DFT results

Q: What does r²SCAN give for Ca2ZrTiSi2O10 (P-1) (at 300 K)?
A: The lattice contribution to the thermal conductivity is 3.3 W m-1 K-1, the k_L (no isotope scattering) is 3.3 W m-1 K-1, the lattice contribution to the thermal conductivity with 100 nm grains is 2.7 W m-1 K-1, the lattice heat diffusivity is 1.4 mm²/s, the heat capacity at constant volume (C_v) is 2.42 MJ/(m³ K) and the C_v-weighted anharmonic phonon linewidth as % of frequency is 3.2.